## Sc4IrZnGa2 in R-3m
r2SCAN meta-GGA results
EFG Vzz (Zn): -1.29 ×10²¹ V/m²
η of the EFG at Zn: 0.00
modulus of the zinc nuclear quadrupole coupling e²Qq/h: 3.81 MHz
position of the highest-frequency peak in the zinc NQR spectrum: 1.14 MHz
EFG Vzz (Ga): 1.23 ×10²¹ V/m²
η of the EFG at Ga: 0.00